DFT results

PET-OMAD, anharmonic (SCPH), at 300 K, on a structure that the potential relaxed and DFT didn't run on CsZr2Sb3O12 (space group R-3c), temperature: 300 finished: volume at 300 K by SCPH in a learned potential = 17.46 Å³ per atom
DFT (r2SCAN) run on Al1 Ni4 Sb1 Zr2 (space group P-3m1, #164) finished: states at the Fermi level per eV per atom of its element (Zr 4d) = 0.73, states at the Fermi level per eV per atom of its element (Ni 3d) = 0.50, states at the Fermi level per eV per atom of its element (Al 3p) = 0.23, states at the Fermi level per eV per atom of its element (Sb 5s) = 0.017, states at the Fermi level per eV per atom of its element (Sb 5p) = 0.35
hybrid DFT (HSE06) run on bixbyite Sc2O3, magnesium–vacancy complex (Mg_Sc–V_Sc) (remark: Mg_Sc–v_Sc(-4) may not be converged) finished: transition level above valence band (-1/-4) = 2.16 eV, transition level below conduction band (-1/-4) = 3.54 eV
DFT (r2SCAN) run on Cu2 Ge1 Mg1 S2 Se2 (space group C2, #5) finished: theoretical band gap = 0.80 eV
r²SCAN+rVV10 run on Bi1 Br1 Sb1 Se1 (space group R-3m, #166) finished: density = 6.26 g/cm³, energy above competing phases = 24 meV/atom, cohesive energy = 2.83 eV/atom
DFT (r2SCAN) run on Ge1 Sm1 Ti1 (space group I4/mmm, #139) finished: elastic constant (C11) = 136 GPa, elastic constant (C12) = 62.8 GPa, elastic constant (C13) = 55.9 GPa, elastic constant (C33) = 153 GPa, elastic constant (C44) = 56.1 GPa, elastic constant (C66) = 91.2 GPa
r²SCAN+rVV10 run on Mg1 Po1 (space group P6_3/mmc, #194), temperature: 300 finished: lattice thermal conductivity in its best direction at 300 K by the Boltzmann equation in r2SCAN = 1.79 W/(m K), mean lattice thermal conductivity with one isotope of each element at 300 K by the Boltzmann equation in r2SCAN = 1.59 W/(m K), share of the heat-carrying phonons' scattering that is by four-phonon collisions at 300 K by the Boltzmann equation in r2SCAN = 14.6 %, free path beyond which half of the heat is carried at 300 K by the Boltzmann equation in r2SCAN = 12.4 nm, lattice thermal conductivity along a at 300 K by the Boltzmann equation in r2SCAN = 1.49 W/(m K), lattice thermal conductivity along b at 300 K by the Boltzmann equation in r2SCAN = 1.49 W/(m K)
r²SCAN+D3(BJ) run on S2 Se4 Zr3 (space group P-3m1, #164), (0001) in-plane biaxial strain of -2% finished: lowest optical phonon at the zone centre (negative if imaginary) = 21.95 cm⁻¹
DFT (r2SCAN) run on Hf2InC MAX phase finished: plasma frequency = 4.21 eV, rms Fermi velocity = 7.15 ×10⁵ m/s, resistivity times mean free path = 20.3 ×10⁻¹⁶ Ω m², lowest plasma frequency = 2.07 eV, highest plasma frequency = 4.94 eV, resistivity times mean free path along best axis = 15.1 ×10⁻¹⁶ Ω m²
DFT (r2SCAN) run on Pd1 Pt2 V1 (space group I4/mmm, #139) finished: Neel temperature = 346 K, mean field temperature = 481 K, magnon bandwidth = 365 meV, fastest magnon speed = 77 km/s
DFT (r2SCAN) run on Na2 O8 Si3 Zn1 (space group P2_1, #4) (remark: signs depend on the cell's orientation) finished: second-harmonic coefficient (d23) = 0.15 pm/V, second-harmonic coefficient (d16) = 0.08 pm/V, second-harmonic coefficient (d14) = 0.07 pm/V, second-harmonic coefficient (d22) = -0.01 pm/V
AM05 run on Nb7 Ti1 (100) (space group I4/mmm, #139), film 9.2 angstroms in thickness finished: density of states within about 0.2 eV of the Fermi level = 1.490 states/eV per atom
DFT (r2SCAN) run on Se8 Sr6 Zr1 (space group Fm-3m, #225) finished: density = 4.36 g/cm³, cohesive energy = 4.65 eV/atom
r²SCAN+rVV10 run on Cd1 P2 Rb2 Se6 (space group P2_1/c, #14) finished: bulk modulus = 21 GPa
hybrid DFT (HSE06) run on ordered Ta0.1Nb0.9 (110) (space group P4/mmm, #123), film 4.6 angstroms in thickness finished: theoretical band gap = 0.00 eV
RPA+ on HSE06's orbitals run on 4H-SiC, gallium diffusing interstitially, q = +1 (remark: this method missed its lab check) finished: migration barrier (within the (0 0 1) plane) = 1.77 eV